Computed values

When monoclinic zinc molybdenum oxide ZnMoO2 (C2/m) (carriers: both) is calculated with HSE06 with spin-orbit coupling where it matters, averaged at 300 K, over all directions (remark: without spin-orbit coupling), the avg. m_h* at the HSE06 level is 1.37 m_e. We ran HSE06 with spin-orbit coupling where it matters, averaged at 300 K, over all directions on NaCa2Lu2AsS4 (C2/m) (carriers: holes) and found that its avg. m_h* at the HSE06 level is 0.56 m_e.